First-principles data

Calculations on ZnCuRhAu (F4̄3m, cubic) with DFT-PBEsol yield a unit cell volume of 217.8 Å³, a number of formula units Z of 4 and a volume per atom of 13.61 Å³.
With r2SCAN+rVV10, we obtain for In₃NbTi₄ (I4/mmm, tetragonal) a unit cell volume of 292.0 Å³, a number of atoms in the cell of 16 and a volume per atom of 18.25 Å³.
Calculations on Hf3MoN2 (Amm2) with DFT-PBEsol yield a unit cell volume of 169.9 Å³, a number of atoms in the cell of 12 and a volume per atom of 14.16 Å³.
With r2SCAN+rVV10, we obtain for Ge₂SeS (Pmc2₁, orthorhombic) a unit cell volume (8 atoms) of 179.1 Å³ and a volume per atom of 22.39 Å³.